First-principles data

Within mBEEF, α-Sn (Fd$\bar{3}$m, cubic) is found to have a unit-cell volume of 281.8 Å³ and a number of atoms in the cell of 8.
cubic ordered Cd$_{0.9375}$Zn$_{0.0625}$Se (Im$\bar{3}$m, cubic) was studied in B3LYP, where its unit-cell volume (64 atoms) equals 1537 Å³.
Within rigid-ion Morse (force field), cubic Sc$_6$Ca$_4$O$_{13}$ (I$\bar{4}$3m, cubic) is found to have a unit-cell volume of 870.6 Å³ and a number of atoms in the cell of 46.
Within MACE-MPA-0 (machine-learned potential), monoclinic PtBa$_4$SI$_2$ (P2/m, monoclinic) is found to have a unit-cell volume (8 atoms) of 317.7 Å³ and a volume per atom of 39.71 Å³.
Within PBE, orthorhombic W$_2$TeS$_6$O$_3$ (Cmmm, orthorhombic) is found to have a unit-cell volume of 558.9 Å³ and a number of formula units Z of 2.
Within r²SCAN, monoclinic Ta$_3$Pr$_3$N$_8$ (P2$_1$/c, monoclinic) is found to have a unit-cell volume (28 atoms) of 389.5 Å³.
Within PBEsol, trigonal ordered Mg$_{0.25}$Cd$_{0.25}$Zn$_{0.5}$O (P3m1, trigonal) is found to have a unit-cell volume (8 atoms) of 103.0 Å³.
monoclinic SnCdCu$_2$Se$_3$S (Cm, monoclinic) was studied in HSE06, where its unit-cell volume (Z = 2) equals 383.5 Å³.
WCrO6 (P4/mbm) was studied in PET-OMAD-S (machine-learned potential), where its unit-cell volume equals 195.0 Å³, its number of formula units Z equals 2 and its volume per atom equals 12.19 Å³.
tetragonal SnCs$_2$BrI$_5$ (I4mm, tetragonal) was studied in PBEsol, where its unit-cell volume equals 753.0 Å³, its number of atoms in the cell equals 18 and its volume per atom equals 41.84 Å³.
monoclinic Zn$_4$CuPt (C2/m, monoclinic) was studied in r2SCAN+SOC, where its unit-cell volume (12 atoms) equals 162.4 Å³.
Within HSEsol, B2 AlMo is found to have a unit-cell volume (Z = 1) of 29.25 Å³ and a volume per atom of 14.62 Å³.
orthorhombic Hg$_3$CdAs$_8$ (C222, orthorhombic) was studied in PET-OMat-S (machine-learned potential), where its unit-cell volume equals 658.0 Å³ and its number of formula units Z equals 2.
monoclinic Bi$_3$Pt (P2$_1$/m, monoclinic) was studied in r2SCAN+rVV10, where its unit-cell volume equals 221.9 Å³ and its number of atoms in the cell equals 8.
monoclinic Zn$_3$HgSSe$_3$ (Cm, monoclinic) was studied in Stillinger-Weber (force field), where its unit-cell volume equals 373.2 Å³ and its number of formula units Z equals 2.
L12 Pd$_3$La was studied in PBE, where its unit-cell volume equals 75.72 Å³, its number of atoms in the cell equals 4 and its volume per atom equals 18.93 Å³.